## cubic CaYAgIn in F-43m
DFT-PBEsol results
density of states within about 0.2 eV of the Fermi energy: 0.551 states/eV per atom
average electron speed at the Fermi level: 5.288 10⁵ m/s
Hill shear modulus: 24.37 GPa
isotropic Young's modulus in the Voigt–Reuss–Hill (VRH) scheme: 63.86 GPa
stiffness matrix element C11: 70.65 GPa
stiffness matrix element C12: 48.83 GPa

## orthorhombic Hf5C4N in Immm, dilute Te dopant
DFT-r2SCAN results
remark: it replaces N; with a chemical potential of -3.81 eV for the replaced atom
E_sol relative to the pure solute element: 4.21 eV

## trigonal SbI3
rev-vdW-DF2 results
calculated VBM–CBM gap: 1.95 eV
measured: band gap 2.2 eV

## Zr2BS in P63/mmc
DFT-r2SCAN results
calculated VBM–CBM gap: 0.00 eV

## hexagonal AuSc3N2 in P63/mmc
DFT-r2SCAN results
Fermi-level DOS projected onto Au 5d orbitals (per eV per Au atom): 0.064
Fermi-level DOS projected onto Sc 3d orbitals (per eV per Sc atom): 0.57
Fermi-level DOS projected onto N 2p orbitals (per eV per N atom): 0.052

## monoclinic Ba2P6O17 in P21/c
DFT-r2SCAN results
distance to the convex hull: 28 meV/atom
E_coh: 5.45 eV atom⁻¹
ρ_calc: 2.68 g/cm3

## α-Mg2P2O7 in P21/c
DFT-HSE06 results
calculated min. direct gap: 7.33 eV
calculated fundamental gap including spin–orbit effects: 7.28 eV

## MgZn3S4 in I-42m, Zn vacancy, site 4d at 0 0.5 0.25
r2SCAN with HSE06 band edges results
emission bandwidth at 300 K for electron capture by a center of charge -1: 0.40 eV

## TiB2/6H-SiC (000-1)
DFT-r2SCAN results
interfacial energy σ: 1.42 J/m^2

## tetragonal Mg5Ag4Bi in P4/mmm
DFT-r2SCAN results
Fermi-level DOS projected onto Ag 4d orbitals (per eV per Ag atom): 0.024
Fermi-level DOS projected onto Bi 6s orbitals (per eV per Bi atom): 0.021
Fermi-level DOS projected onto Bi 6p orbitals (per eV per Bi atom): 0.40

## MnP-type FeAs
DFT-r2SCAN results
imaginary part of the interband dielectric function at 3 eV: 17
imaginary part of the interband dielectric function at 5 eV: 12

## orthorhombic Sr5Ga2 in Ibam
DFT-r2SCAN results
D(EF): 0.16 per eV per atom

## HfZrO4 in I41/a
DFT-r2SCAN results
unit-cell parameter a: 5.066 angstrom
cell length c: 10.40 angstrom

## LiBO2 in I-42d, Mn on Li's site
DD-RSH-CAM results
double donor level (+2/+1) above Ev: 2.14 eV
double donor level (+2/+1) below Ec: 9.55 eV
transition level (+1/-2) above Ev: 9.39 eV
transition level (+1/-2) below Ec: 2.31 eV
triple acceptor level (-2/-3) above Ev: 10.72 eV
triple acceptor level (-2/-3) below Ec: 0.97 eV

## trigonal La3PdSn3Ge2 in P31m
DFT-r2SCAN results
density of states within about 0.4 eV of the Fermi energy: 0.574 states/eV per atom

## hexagonal UCr6P4 in P-6m2, (11-20) facet, terminated by P over 2 Cr
DFT-r2SCAN results
work function: 3.95 eV

## monoclinic HfSnO4 in C2/c, under biaxial strain of +1.5% in the (100) plane
DFT-r2SCAN results
distance from oxygen to the furthest atom in its first coordination sphere: 2.232 angstrom
strain along the (100) plane normal: -0.819 %

## CrVO4-type InPO4
r2SCAN shifted to the HSE06 gap results
photon energy hν at the 1 per micron onset of direct absorption: 6.20 eV
calculated blueshift of the absorption onset from the bandgap: 1.74 eV
photon energy hν at the 10 per micron onset of direct absorption: 6.98 eV
α_dir(589 nm): 0.00 per μm
maximum theoretical PV efficiency for a 0.5-micrometer-thick absorber (direct absorption only): 0.0 %

## hexagonal Ti6IrBi2 in P-62m
DFT-r2SCAN results
ρλ product along the least favorable axis: 73.1 ×10⁻¹⁶ Ω m²

## Rh2InSi in Pmmn
DFT-r2SCAN results
EFG Vzz (Rh): 8.47 ×10²¹ V/m²
EFG asymmetry (Rh): 0.74
EFG Vzz (In): -12.1 ×10²¹ V/m²
EFG asymmetry (In): 0.02
absolute value of eQV_zz/h at the indium nucleus: 227 MHz
highest ν_NQR(In): 37.8 MHz

## inverse spinel Fe2TiO4 in Imma
DFT-PBE results
enthalpy of formation: -1.82 eV atom⁻¹
measured: Fe2TiO4 (ulvöspinel, Fd-3m): formation enthalpy -1493.8 kJ/mol (298.15 K)

## cubic YTiZn4 in F-43m
DFT-r2SCAN results
imaginary part of the interband dielectric function at 0.5 eV: 51
imaginary part of the interband dielectric function at 0.75 eV: 49
imaginary part of the interband dielectric function at 1 eV: 29
imaginary part of the interband dielectric function at 1.25 eV: 28
imaginary part of the interband dielectric function at 1.5 eV: 24
imaginary part of the interband dielectric function at 2 eV: 13

## orthorhombic HRhS2 in Pmn21, under biaxial strain of -1.6% in the (010) plane
PET-MAD-S 1.6+D3(BJ) (machine-learned potential) results
mean atomic volume: 15.6 Å3/atom

## tetragonal MgAlFe2Ni4C2 in I4/mmm
DFT-HSE06 results
remark: doubtful: a missing or small moment may come from starting with too little spin, or none
Hill shear modulus: 116.9 GPa
isotropic Young's modulus in the Voigt–Reuss–Hill (VRH) scheme: 298.7 GPa

## BaGe2O5 in Cmce, As on Ge's site, site 8f at 0 0.17 0.82, in the growth that favours it most
r2SCAN with HSE06 band edges results
formation energy at the VBM for charge state +1: -1.49 eV
formation energy at the VBM for charge state -1: 4.83 eV

## monoclinic Na3La2PuTe6 in C2/m
r2SCAN+rVV10 results
net magnetic moment μ: 0.00 μB/atom

## La2NiRuO6 in P21/c, neutral Ni vacancy, Ni-rich
r2SCAN+U results
change in total magnetization: 4 Bohr magnetons

## MgCdGe2P4 in I-4, (110) surface, ending in P over MgGe and, on the other side, ending in P over CdGe
DFT-r2SCAN results
average surface energy: 0.77 J/m^2
energy separation of unfilled surface states below the conduction-band bottom: 0.70 eV
azimuthally averaged mean surface stress (tensile > 0): 0.8 N/m

## tetragonal Na3AsS4 in I-42m
evGW@r2SCAN results
calculated VBM–CBM gap: 5.29 eV

## tetragonal Li2BeI4 in I-42m
r2SCAN+rVV10 results
electron DOS mass mde: 0.56 mₑ
CB effective density of states at 300 K: 1e+19 cm^-3
energy separation to the next conduction band: 0.31 eV
effective hole mass: 1.3 mₑ
effective hole mass for density of states calculations: 1.3 mₑ
NV (300 K): 3.8e+19 cm^-3

## monoclinic LaNiPuS4 in P21/m
DFT-r2SCAN results
Ni spin moment magnitude (with SOC): 0.77 Bohr magnetons
Pu spin moment magnitude (with SOC): 4.38 Bohr magnetons
total ms (with SOC): 3.60 μB per formula unit

## low-temperature monoclinic BiPO4, Li interstitial
r2SCAN with HSE06 band edges results
remark: further charges may be stable
donor level (+1/0) above Ev: 4.61 eV
donor ionization energy (+1/0): 0.72 eV